Computed values

According to PET-MAD-S 1.6+D3(BJ) (machine-learned potential), O2SrZn (space group Pnma) has a unit cell volume of 216.5 Å³, a number of formula units Z of 4 and a volume per atom of 13.53 Å³.
At the DFT-PBEsol level, 4H-CSi (space group P63mc) shows a unit cell volume of 83.26 Å³ and a number of formula units Z of 4.
At the DFT-r2SCAN level, TaNbC2 (space group R3m) shows a unit cell volume (hexagonal axes) of 136.7 Å³ and a number of atoms in the cell of 12.
According to DFT-r2SCAN, CoN2Ti2 (space group P4/nmm) has a unit cell volume (Z = 2) of 99.50 Å³ and a volume per atom of 9.950 Å³.